Computed values

CdSnSb2 [I-42d] / r2SCAN+rVV10 / volume of the unit cell: 550.4 Å³ / number of formula units Z: 4
Ca₃NiMnO₆ [No. 167] / MACE-MPA-0 (machine-learned potential) (remark: not the ground state) / unit cell volume (hexagonal axes): 783.1 Å³ / number of formula units Z: 6
3R-TaS₂ / rev-vdW-DF2 / volume of the conventional unit cell (hexagonal axes): 172.4 Å³ / number of atoms in the cell: 9
Mn3PF12 [Im-3m] / PBE+U / unit cell volume: 501.8 Å³ / number of formula units Z: 2 / volume per atom: 15.68 Å³